[PBEsol] V3PdAu (Fmm2) (remark: doubtful: it relaxed to a cell whose proportions differ from the given one's by over 8%): DOS near EF (about ±0.4 eV) = 0.847 states/eV per atom, maximum zone-centre vibrational frequency of the computational cell = 320.1 cm^-1
[HISS] L10 NbIr, substitutional scandium on the iridium site, on 1 of 16 sublattice sites: DOS near EF (about ±0.4 eV) = 0.514 states/eV per atom
[PBEsol] AlBNAs (No. 156), fixed AlBNP cell: DOS near EF (about ±0.4 eV) = 0.175 states/eV per atom
[PBEsol] Ca2Pd6Sb (No. 12), substitutional lithium on the palladium site (10-fold site), on 1 of 24 sublattice sites: DOS near EF (about ±0.4 eV) = 0.464 states/eV per atom